crystal  symmetry  functional  result
ZrCuAu2  Pmmn  r2SCAN meta-GGA  mean Bader charge (Zr) 1.83 e; mean Bader charge (Cu) 0.01 e; mean Bader charge (Au) -0.92 e
NbCoZn  P-62m  r2SCAN meta-GGA  mean Bader charge (Nb) 1.04 e; mean Bader charge (Co) -0.82 e; mean Bader charge (Zn) -0.22 e
Tl2HgGeTe4  I-42m  r2SCAN+rVV10  mean Bader charge (Tl) 0.48 e; mean Bader charge (Hg) 0.17 e; mean Bader charge (Ge) 0.45 e; mean Bader charge (Te) -0.40 e
MnCo3  Fm-3m  r2SCAN meta-GGA  mean Bader charge (Mn) 0.47 e; mean Bader charge (Co) -0.16 e
ordered Ta0.5Nb0.5Pd3  Pmm2  r2SCAN meta-GGA  mean Bader charge (Ta) 1.61 e; mean Bader charge (Nb) 1.50 e; mean Bader charge (Pd) -0.52 e
C7H10FN3O3S  P-1  r2SCAN+rVV10  mean Bader charge (C) 0.31 e; mean Bader charge (H) 0.34 e; mean Bader charge (O) -1.41 e; mean Bader charge (N) -1.34 e; mean Bader charge (S) 3.39 e; mean Bader charge (F) -0.69 e
TiNb3Ga2  Cmmm  r2SCAN meta-GGA  mean Bader charge (Ti) 0.98 e; mean Bader charge (Nb) 0.25 e; mean Bader charge (Ga) -0.86 e
Eu2VO4(CO3)  P-1  r2SCAN meta-GGA  mean Bader charge (Eu) 1.98 e; mean Bader charge (V) 2.23 e; mean Bader charge (C) 2.38 e; mean Bader charge (O) -1.22 e